Calculated properties

Ni2Mo3O8 (space group P63mc)
functional: HSE06 hybrid DFT
cell volume: 281.3 Å³
number of formula units Z: 2
volume per atom: 10.82 Å³